crystal & space group & method & remark & result \\
\hline
Li₈Fe₄O₁₁ & P1, #1 & PBE0 & - & unit cell volume 210.2 Å³; number of atoms in the cell 23 \\
LiBaBiTeO6 & F-43m & LDA+U & - & unit cell volume 484.0 Å³; number of formula units Z 4 \\
Cu₈Be₁₅Ga₈BTe₃₂ & P-4, #81 & HSEsol & - & unit cell volume (64 atoms) 1553 Å³ \\
LaPd₂Rh₂Hg & Imm2, #44 & MACE-MPA-0 (machine-learned potential) & - & conventional cell volume (12 atoms) 226.5 Å³; volume per atom 18.87 Å³ \\
LiMoO₂ & Fd-3m, #227 & r²SCAN+U & - & unit cell volume (Z = 16) 654.1 Å³ \\
TiGe & P213 & PBEsol & - & unit cell volume (8 atoms) 127.2 Å³ \\
Mg₄ZnCd₃In₄ & P-43m, #215 & LDA & - & volume of the unit cell (12 atoms) 273.2 Å³; volume per atom 22.77 Å³ \\
Ra₃SiO & Pnma, #62 & r²SCAN+rVV10 & - & cell volume 669.4 Å³; number of formula units Z 4 \\
MnCo₂Sn & I4/mmm, #139 & PBEsol & not the ground state & cell volume 102.2 Å³; number of formula units Z 2 \\
antiperovskite Sr₃NBi & - & SCAN & - & unit-cell volume 142.6 Å³; number of atoms in the cell 5 \\
Rb7PaTa6O21 & R3 & r²SCAN & - & unit cell volume (hexagonal axes) 1444 Å³; number of atoms in the cell 105; volume per atom 13.75 Å³ \\
LaPdPt₄ & Cmmm, #65 & PET-OMat-S (machine-learned potential) & - & unit cell volume (12 atoms) 227.2 Å³ \\
Ti₅Cr₃C₂N₂ & C2, #5 & PET-OMat-S (machine-learned potential) & - & conventional cell volume 286.6 Å³; number of atoms in the cell 24 \\
Cu2CoGeS4 & I-42m & PBEsol & not the ground state & unit cell volume (16 atoms) 279.5 Å³; volume per atom 17.47 Å³ \\
Na₂TlPt₃Ir₃B₇N₇Te₁₂ & P3, #143 & r²SCAN+rVV10 & - & volume of the unit cell 728.0 Å³; number of atoms in the cell 35 \\
IrNi2ZnB & P4/mmm & OFR2 & - & unit cell volume (5 atoms) 58.08 Å³; volume per atom 11.62 Å³ \\
Zn2In3Ga7 & P2/m & r²SCAN & - & volume of the unit cell (12 atoms) 243.4 Å³; volume per atom 20.28 Å³ \\
PbHg7Zn8S16 & P1 & r²SCANh & - & unit cell volume 732.5 Å³; number of formula units Z 1; volume per atom 22.89 Å³ \\
RbScHfO₄ & C2/m, #12 & HSE06 & - & unit cell volume 422.0 Å³; number of formula units Z 4 \\
FeB-type hafnium monosilicide & Pnma, #62 & PET-MAD-S 1.6 (machine-learned potential) & - & unit cell volume (8 atoms) 135.5 Å³ \\
Ga₄BAs₃Sb₂ & Cm, #8 & r²SCAN & - & volume of the conventional unit cell 458.5 Å³; number of atoms in the cell 20; volume per atom 22.92 Å³ \\
Y2Sc2AlN5 & I4/mmm & PBE & - & volume of the unit cell 249.9 Å³; number of formula units Z 2 \\
Ra3Sr3S5O & Cm & PBEsol & - & unit cell volume 686.5 Å³; number of formula units Z 2; volume per atom 28.60 Å³ \\
CsPd₆B₂ & P-31m, #162 & r²SCAN & - & volume of the conventional unit cell 185.9 Å³; number of formula units Z 1; volume per atom 20.66 Å³ \\